First-principles data

1. TiAg3 (I4/mmm, tetragonal): LDA conventional cell volume (Z = 2) 127.3 Å³, volume per atom 15.92 Å³
2. NdCuIn3 (I4mm): LDA+U unit cell volume (Z = 2) 218.3 Å³
3. CaPdAu4 (F-43m): LDA volume of the unit cell (24 atoms) 445.6 Å³
4. Cs2PdH4 (P42/mnm, tetragonal): r²SCAN conventional cell volume (14 atoms) 342.9 Å³
5. rhombohedral graphite (carbon) (R-3m, rhombohedral): rVV10 volume of the unit cell (hexagonal axes, 6 atoms) 53.51 Å³, volume per atom 8.919 Å³
6. ScSbO3 (R3m, rhombohedral): LAK unit cell volume (hexagonal axes, 15 atoms) 228.0 Å³, volume per atom 15.20 Å³
7. vanadium(IV) chloride (P2/c, monoclinic): r2SCAN+U+rVV10 cell volume V 236.2 Å³, number of atoms in the cell 10, volume per atom 23.62 Å³
8. Sr2TiSnO6 (Pmm2, orthorhombic): rigid-ion Morse (force field) (remark: doubtful) cell volume V (Z = 1) 127.8 Å³
9. Zr5Mo (P4/mmm): r²SCAN unit-cell volume 130.8 Å³, number of formula units Z 1
10. Mg4Sc6HfZr (I4/mmm): HSE06 cell volume V 567.8 Å³, number of formula units Z 2
11. Ag3SbS2Te2 (C2, monoclinic): r²SCAN unit-cell volume (Z = 2) 450.7 Å³
12. Sc3MgRu2 (P4/mmm): PBEsol unit cell volume 110.5 Å³, number of atoms in the cell 6, volume per atom 18.41 Å³
13. dicalcium nitride hydride (P-3m1, trigonal): B3PW91 cell volume 65.77 Å³, number of atoms in the cell 4
14. Mg2Pd3Sn (P-3m1, trigonal): r2SCAN-L cell volume (Z = 1) 99.68 Å³
15. platinum(IV) oxide (C2/m, monoclinic): r²SCAN conventional cell volume (18 atoms) 199.8 Å³, volume per atom 11.10 Å³
16. Ba2Ca3Bi2O2 (P-4m2, tetragonal): HISS+SOC volume of the unit cell 256.6 Å³, number of atoms in the cell 9